r2SCAN+rVV10 predicts that MgSrTe₂ (space group P3m1) has a net moment per formula unit of 0.00 μB.

AM05 predicts that MnFeCo3PtNi2 (space group P2/m) (remark: another spin order may be lower) has a magnetic moment of 12.61 μB/formula unit.

r2SCAN meta-GGA predicts that TaZr₂Si₂ (space group P4/mbm) has a magnetic moment per formula unit of 0.00 μB.

r2SCAN meta-GGA gives Co₄EuKP₄ (space group Cmmm) (remark: the magnetic order is undecided) a total spin moment per formula unit of 8.39 μB.

DFT (PBE) gives NiPdLaGe₂ (space group P4/nmm) a M_tot per f.u. of 0.00 μ_B.

r2SCAN+rVV10 gives Bi₂K₃SbSe₆ (space group C2/m) a net magnetic moment of 0.00 μB/formula unit.

r2SCAN meta-GGA gives inverse Heusler CoMn₂Si a total magnetic moment of 8.43 μB per formula unit.

r2SCAN meta-GGA gives CoFeB₂ (space group Pmc2₁) (remark: the magnetic order is undecided) a magnetic moment of 0.00 μB per formula unit.